Simulation summary

monoclinic La4O4Te3Br4 [P2] by r2SCAN+rVV10 => conventional cell volume 412.0 Å³, number of formula units Z 1
trigonal Cd2SSe [P3m1] by Stillinger-Weber (force field) => volume of the unit cell 104.9 Å³, number of formula units Z 1